Calculated properties

compound & symmetry & case & functional & remark & result \\
\hline
HfNi12Zn3 & P4/mmm & - & DFT-r2SCAN & - & electric field gradient (EFG) V_zz at hafnium nuclei 0.26 ×10²¹ V/m²; EFG asymmetry (Hf) 0.00; size of the Hf NMR quadrupolar coupling C_Q 20.9 MHz; highest-frequency Hf NQR line 4.48 MHz \\
Nb₂Te & #129 & - & rev-vdW-DF2 & - & net spin moment 0.00 Bohr magnetons per atom \\
YbPt₅ & #8 & - & DFT-PBEsol & - & a-axis lattice constant 8.982 Å; lattice parameter b 5.246 Å; c 5.170 Å; angle between the a and c axes of the conventional cell 124.8 degrees; avg. NN distance at the Yb site (16 neighbors) 3.092 Å \\
V9Mn2 & C2/m & - & DFT-r2SCAN & - & resistivity × MFP, worst axis 8.88 ×10⁻¹⁶ Ω m² \\
Cs2CaCl4 & Pnma & (101) surface & DFT-r2SCAN & perhaps lowered by a distortion & surface formation energy 0.14 J/m2 \\
GdBi2O4At & P4/mmm & - & DFT-r2SCAN & - & valence-band separation E_v1 − E_v2 within the VBM spin channel 0.00 eV \\
C24H24CoN6O4 & P-1 & - & r2SCAN+rVV10 & - & average cobalt spin moment with its induced spin polarisation included 3 μB \\
CsRbZnBr₄ & #11 & - & r2SCAN+rVV10 & - & root-mean-square displacement of zinc atoms along a at 298 K 0.170 Å; Zn rms displacement from equilibrium along b, ⟨u_b²⟩^(1/2), at 298 K 0.173 Å; square root of the c-axis mean-square displacement (MSD) of Zn at 298 K 0.157 Å; root-mean-square displacement of bromine atoms along a at 298 K 0.194 Å; Br rms displacement from equilibrium along b, ⟨u_b²⟩^(1/2), at 298 K 0.221 Å; square root of the c-axis mean-square displacement (MSD) of Br at 298 K 0.181 Å \\
Dy₂Co₂In & #65 & - & DFT-r2SCAN & - & E_form -0.36 eV/atom \\
MnF5 & Pnma & - & r2SCAN+U+rVV10 & - & depth of the other spin channel's band edge below the valence band maximum 0.42 eV; absolute difference between majority- and minority-spin CBM energies 2.14 eV \\
LiCa₂Si₂ & #12 & compare: mixture & LDA against the same mixture relaxed again & - & LDA energy relative to the mixture of competing phases 34 meV/atom \\
Cu6NbWTe8 & P-4m2 & - & r2SCAN+rVV10 & - & DOS(E_F) 0.32 per eV per atom \\
ordered CuIn₀.₅Ga₀.₅Se₂ & #82 & electron transport & r2SCAN+SOC & The undoped crystal's own electrons and holes change the coefficient by 10 μV/K or more up to 10¹⁸ per cm³ at 600 K and up to 10¹⁹ at 900 K, and the second set's often at heavier doping and lower temperature too. Those values hang on the gap, and on giving electrons and holes the same relaxation time. r2SCAN usually makes a gap too narrow. HSE06 gives these bands a gap of 1.03 eV & Seebeck coefficient S at room temperature and doping concentration 1e+18 cm⁻³ -145 μV/K; Seebeck coefficient S at room temperature and doping concentration 1e+19 cm⁻³ -51 μV/K \\
TaW & #67 & - & DFT-r2SCAN & - & calculated band gap including spin-orbit coupling 0.00 eV \\
Y2NiSn4 & Amm2 & - & DFT-r2SCAN & - & resistivity × MFP, worst axis 35.4 ×10⁻¹⁶ Ω m² \\
Ti5Si1.5Ga1.5 & P63/mcm & random alloy & DFT-r2SCAN & - & mean abs. μ_spin in Ti spheres 0.18 μB \\